Calculated properties

Li3AgAuBr5 (No. 44); PBE+D3(BJ); volume of the unit cell (20 atoms): 428.5 Å³
galenobismutite (PbBi2S4); optB86b-vdW; volume of the unit cell (Z = 4): 699.2 Å³
YSn2 (No. 70); GGA-PBEsol; volume of the unit cell: 663.2 Å³; number of formula units Z: 8
NdNiGe3 (No. 65); GGA-PBE; volume of the unit cell: 381.0 Å³; number of formula units Z: 4
Cs2NaLiF4 (No. 5); r²SCAN; volume of the unit cell: 317.4 Å³; number of formula units Z: 2; volume per atom: 19.84 Å³
Be3Al2C3 (No. 186); GGA-PBE; volume of the unit cell: 142.9 Å³; number of atoms in the cell: 16
CsRbTe (No. 62); r²SCAN; volume of the unit cell: 595.3 Å³; number of atoms in the cell: 12
A15 Nb3Te; GGA-PBEsol; volume of the unit cell (Z = 2): 142.7 Å³; volume per atom: 17.83 Å³
Au4MnTe4 (No. 121); r²SCAN; volume of the unit cell: 496.5 Å³; number of formula units Z: 2
AlB3N2P2 (No. 156); GFN1-xTB (tight binding); volume of the unit cell (Z = 1): 95.62 Å³; volume per atom: 11.95 Å³
Ca2Mg4AsBi3 (No. 8); GGA-PBE; volume of the unit cell: 577.5 Å³; number of formula units Z: 2
Ni2MnCl6 (No. 58); r²SCAN+U+rVV10; volume of the unit cell (18 atoms): 358.6 Å³; volume per atom: 19.92 Å³
InGaAl2P4 (P-42m); GFN1-xTB (tight binding); volume of the unit cell: 181.5 Å³; number of atoms in the cell: 8
CoMo(OH)6 (P21); r²SCAN+U+rVV10; volume of the unit cell: 220.9 Å³; number of atoms in the cell: 28
CaNi2In2 (No. 12); r²SCAN; volume of the unit cell (Z = 2): 200.5 Å³; volume per atom: 20.05 Å³
rubidium hexafluorotantalate (RbTaF6) (No. 148); r²SCAN+rVV10; volume of the unit cell (hexagonal axes): 369.4 Å³; number of formula units Z: 3; volume per atom: 15.39 Å³
Nb2AlC MAX phase; AM05; volume of the unit cell (8 atoms): 115.1 Å³
cubic manganese hexafluorozirconate; r²SCAN+U; volume of the unit cell (Z = 4): 561.3 Å³; volume per atom: 17.54 Å³
Ti2AlB2 (No. 166); r²SCAN+rVV10; volume of the unit cell (hexagonal axes): 180.3 Å³; number of formula units Z: 3
ZrTi3Hg5 (I4mm); r²SCAN+rVV10; volume of the unit cell (Z = 2): 346.0 Å³; volume per atom: 19.22 Å³
Ba3ZnN2O (P4/mmm); SevenNet-0 (machine-learned potential); volume of the unit cell: 159.7 Å³; number of atoms in the cell: 7
Sr2YAgTe4 (No. 10); optB88-vdW; volume of the unit cell (8 atoms): 267.8 Å³
Sn4CdSeTe4 (No. 160); SevenNet-0 (machine-learned potential); volume of the unit cell (hexagonal axes): 925.0 Å³; number of atoms in the cell: 30; volume per atom: 30.83 Å³
Rb2In2PbSn (No. 99); OFR2; volume of the unit cell (Z = 1): 213.9 Å³
WC-type molybdenum mononitride (No. 187); AM05; volume of the unit cell: 19.83 Å³; number of atoms in the cell: 2; volume per atom: 9.917 Å³
BaCrTeO6 (No. 5); r²SCAN; volume of the unit cell (18 atoms): 265.7 Å³; volume per atom: 14.76 Å³
Ag2Al (No. 8); PET-MAD-S 1.6 (machine-learned potential); volume of the unit cell (Z = 4): 198.7 Å³
InAsTe3 (P21/c); HSE; volume of the unit cell (Z = 4): 771.6 Å³; volume per atom: 38.58 Å³
Ir5NiCu4 (No. 156); SevenNet-0 (machine-learned potential); volume of the unit cell (10 atoms): 133.7 Å³
carbon dioxide (CO2) (No. 72); r²SCAN-L; volume of the unit cell: 284.7 Å³; number of atoms in the cell: 36; volume per atom: 7.907 Å³
PTO (PbTiO3) (No. 160); SevenNet-l3i5 (machine-learned potential); volume of the unit cell (hexagonal axes): 194.8 Å³; number of formula units Z: 3
Bi2CoHfO6 (No. 7); r²SCAN+U; volume of the unit cell (20 atoms): 266.6 Å³; volume per atom: 13.33 Å³